Simulation summary

HISS predicts that Nb2GaC MAX phase (P63/mmc) has a cell volume V (8 atoms) of 113.2 Å³.